{"compound": "CsPbF3", "space_group": "P1, #1", "method": "r²SCAN+rVV10", "crystal density [g/cm3]": 6.06, "cohesive energy per atom [eV/atom]": 4.04, "lab value": "CsPbF3 (Pm-3m): density = 6 g/cm³"}
{"compound": "cubic KBH4", "space_group": "F-43m", "method": "r²SCAN", "formation energy from the elements [eV/atom]": -0.45, "lab value": "formation enthalpy = -227 kJ/mol (cubic, 298 K)"}
{"compound": "LaZnPO", "space_group": "P4/nmm", "method": "HSE06", "computed energy gap [eV]": 1.43, "lab value": "band gap = 1.5 eV (approximate)"}
{"compound": "CdMn2O4", "space_group": "I4_1/amd, #141", "method": "r²SCAN+rVV10", "max. AM spin splitting [eV]": 0.36, "average altermagnetic spin splitting [eV]": 0.068}
{"compound": "AlTaP2N6", "space_group": "C2/c", "method": "HSE06", "computed lowest direct bandgap [eV]": 3.14}
{"compound": "Ti2PtAl", "space_group": "P3m1, #156", "method": "r²SCAN", "resistivity–mean free path product in the basal plane [10⁻¹⁶ Ω m²]": 10.39, "bulk resistivity × MFP, c direction [10⁻¹⁶ Ω m²]": 57.75}
{"compound": "Ca2Pb7F18", "space_group": "P4_2/mnm, #136", "method": "HSE06", "computed energy gap [eV]": 5.94}
{"compound": "BaCuInF7", "space_group": "C2/c, #15", "method": "r²SCAN", "remark": "the magnetic order is undecided", "net magnetization [μB per atom]": 0.00}
{"compound": "Rb", "space_group": "Fm-3m, #225", "method": "PBE", "remark": "doubtful: it includes the strain energy of another functional's geometry", "total energy with respect to the body-centered cubic phase [meV per atom]": -3.39}
{"compound": "AgAl3", "space_group": "Pm-3m", "method": "PBEsol", "single-crystal elastic constant C44 [GPa]": 14.37, "VRH Poisson's ratio": 0.382, "isotropic aggregate VP [km/s]": 5.066, "vt (polycrystal) [km/s]": 2.211, "elastic-constant Debye temperature TD [K]": 292.5}
{"compound": "NaCdP", "space_group": "F-43m, #216", "system": "temperature: 300, grain: 50", "method": "Boltzmann equation in PET-MAD, on a structure that the potential relaxed and DFT didn't", "MLIP-BTE fraction of phonon thermal conductivity arising from intermode tunneling at room temperature [%]": 3, "relative contribution of four-phonon processes to the scattering of heat-carrying modes at room temperature, from the Boltzmann transport equation with a machine-learned potential [%]": 11, "phonon mean free path at 50% cumulative lattice thermal conductivity at room temperature (BTE, machine-learning potential) [nm]": 45.6, "mean LTC in 50 nm grains at room temperature from Boltzmann transport calculations using a machine-learned force field [W/mK]": 1.66}
{"compound": "TaWSe2S2", "space_group": "P-6m2", "method": "isotropic Eliashberg theory in PBEsol", "isotropic Migdal–Eliashberg critical temperature [K]": 8.0}